Calculated properties

Compound; Space group; Method; Result
hexagonal Nb4InC2P; P-6m2; DFT-PBEsol; ΔH_f -0.72 eV per atom
monoclinic BaV2F7; P21/c; r2SCAN+U; total magnetic moment per atom 0.50 Bohr magnetons per atom